First-principles data

monoclinic Ce5ThS6 (space group No. 12) was studied in r2SCAN meta-GGA, where its energy of formation equals -2.29 eV per atom. N-type conduction in orthorhombic Ag2GeTe2Se (space group No. 36) was studied in HSE06 + spin-orbit coupling, where its Seebeck coefficient at 600 K (doping 1e+18 per cm³) equals -308 μV/K, its Seebeck coefficient at 600 K (doping 1e+19 per cm³) equals -152 μV/K, its Seebeck coefficient at 600 K (doping 1e+20 per cm³) equals -107 μV/K and its Seebeck coefficient at 600 K (doping 1e+21 per cm³) equals -65 μV/K. trigonal Mg2Pd (space group No. 164) was studied in EAM (force field), where its lowest optical phonon at the zone centre (negative if imaginary) equals 57.55 cm⁻¹. Within r²SCAN+rVV10 shifted to the HSE06 gap, monoclinic K2PbPuS4 (space group No. 10) is found to have a refractive index at 589 nm (along b) of 2.34, a refractive index at 589 nm (at 39° from c) of 2.39 and a refractive index at 589 nm (at 21° from a) of 2.74.